First-principles data

formula, space group, method, result
Ga₃Sr₈N₈, "C2/m, #12", r²SCAN, mean net atomic charge of Sr from Bader analysis 1.43 e; mean net atomic charge of Ga from Bader analysis 0.91 e; mean net atomic charge of N from Bader analysis -1.77 e
CaSeO₃ (calcium selenite), "Pnma, #62", r²SCAN, mean net atomic charge of Ca from Bader analysis 1.65 e; mean net atomic charge of Se from Bader analysis 2.03 e; mean net atomic charge of O from Bader analysis -1.23 e
Sr3AuSn3, C2/m, r²SCAN, mean net atomic charge of Sr from Bader analysis 1.36 e; mean net atomic charge of Au from Bader analysis -1.18 e; mean net atomic charge of Sn from Bader analysis -0.97 e
Y2Ru2Zn2C, C2/m, r²SCAN, mean net atomic charge of Y from Bader analysis 1.73 e; mean net atomic charge of Ru from Bader analysis -0.48 e; mean net atomic charge of Zn from Bader analysis -0.62 e; mean net atomic charge of C from Bader analysis -1.26 e
AuNb₄Ta₄, "I4/mmm, #139", r²SCAN, mean net atomic charge of Ta from Bader analysis 0.20 e; mean net atomic charge of Nb from Bader analysis 0.20 e; mean net atomic charge of Au from Bader analysis -1.60 e
MnCo₂Li₅O₈, "P1, #1", r2SCAN+U, mean net atomic charge of Li from Bader analysis 0.90 e; mean net atomic charge of Co from Bader analysis 1.57 e; mean net atomic charge of Mn from Bader analysis 1.98 e; mean net atomic charge of O from Bader analysis -1.20 e
Ta₇InO₁₉, "P-6c2, #188", r²SCAN, mean net atomic charge of In from Bader analysis 2.02 e; mean net atomic charge of Ta from Bader analysis 3.08 e; mean net atomic charge of O from Bader analysis -1.24 e
PaLiS₃, "C2/m, #12", r2SCAN+rVV10, mean net atomic charge of Li from Bader analysis 0.91 e; mean net atomic charge of Pa from Bader analysis 2.35 e; mean net atomic charge of S from Bader analysis -1.09 e
Ga₂BaCl₈, "P2/c, #13", r2SCAN+rVV10, mean net atomic charge of Ba from Bader analysis 1.64 e; mean net atomic charge of Ga from Bader analysis 1.65 e; mean net atomic charge of Cl from Bader analysis -0.62 e
Zn₃Zr₃N, "Fd-3m, #227", r²SCAN, mean net atomic charge of Zr from Bader analysis 1.35 e; mean net atomic charge of Zn from Bader analysis -0.70 e; mean net atomic charge of N from Bader analysis -1.96 e
Rh₃HfY₂, "P-3m1, #164", r²SCAN, mean net atomic charge of Y from Bader analysis 1.62 e; mean net atomic charge of Hf from Bader analysis 1.58 e; mean net atomic charge of Rh from Bader analysis -1.61 e
MgAu3Sn, Pmmn, r²SCAN, mean net atomic charge of Mg from Bader analysis 1.64 e; mean net atomic charge of Au from Bader analysis -0.74 e; mean net atomic charge of Sn from Bader analysis 0.59 e
YTaFe4, F-43m, r²SCAN, mean net atomic charge of Y from Bader analysis 1.48 e; mean net atomic charge of Ta from Bader analysis 0.51 e; mean net atomic charge of Fe from Bader analysis -0.50 e
CeK₂TeO₆, "Fm-3m, #225", r²SCAN, mean net atomic charge of K from Bader analysis 0.85 e; mean net atomic charge of Ce from Bader analysis 2.41 e; mean net atomic charge of Te from Bader analysis 3.44 e; mean net atomic charge of O from Bader analysis -1.26 e
Al₃V₄Ta, "Pmmm, #47", r²SCAN, mean net atomic charge of Ta from Bader analysis -0.64 e; mean net atomic charge of V from Bader analysis 0.30 e; mean net atomic charge of Al from Bader analysis -0.18 e
AgVCl5, C2/c, r2SCAN+U+rVV10, mean net atomic charge of Ag from Bader analysis 0.55 e; mean net atomic charge of V from Bader analysis 1.86 e; mean net atomic charge of Cl from Bader analysis -0.48 e
MoVKF₆, "P312, #149", r2SCAN+U, mean net atomic charge of K from Bader analysis 0.92 e; mean net atomic charge of V from Bader analysis 1.62 e; mean net atomic charge of Mo from Bader analysis 2.15 e; mean net atomic charge of F from Bader analysis -0.78 e
CoLaSrO₄, "Cmcm, #63", r2SCAN+U, mean net atomic charge of Sr from Bader analysis 1.58 e; mean net atomic charge of Co from Bader analysis 1.50 e; mean net atomic charge of O from Bader analysis -1.30 e
OsCuF₇, "Imma, #74", r2SCAN+U, mean net atomic charge of Cu from Bader analysis 1.51 e; mean net atomic charge of Os from Bader analysis 2.76 e; mean net atomic charge of F from Bader analysis -0.61 e
Cu₅Si₂S₇, "Cc, #9", r²SCAN, mean net atomic charge of Cu from Bader analysis 0.58 e; mean net atomic charge of Si from Bader analysis 2.59 e; mean net atomic charge of S from Bader analysis -1.15 e
double perovskite NbGaCa₂O₆, -, r²SCAN, mean net atomic charge of Ca from Bader analysis 1.61 e; mean net atomic charge of Ga from Bader analysis 2.03 e; mean net atomic charge of Nb from Bader analysis 2.84 e; mean net atomic charge of O from Bader analysis -1.35 e
Hg₂Na₃, "P4₂/mnm, #136", r²SCAN, mean net atomic charge of Na from Bader analysis 0.74 e; mean net atomic charge of Hg from Bader analysis -1.11 e
In₂Sr₂O₅, "C2/m, #12", r²SCAN, mean net atomic charge of Sr from Bader analysis 1.57 e; mean net atomic charge of In from Bader analysis 1.88 e; mean net atomic charge of O from Bader analysis -1.38 e
Bi₄AuAg₃Ba₂, "P-4m2, #115", r2SCAN+rVV10, mean net atomic charge of Ba from Bader analysis 1.32 e; mean net atomic charge of Ag from Bader analysis -0.29 e; mean net atomic charge of Au from Bader analysis -0.68 e; mean net atomic charge of Bi from Bader analysis -0.27 e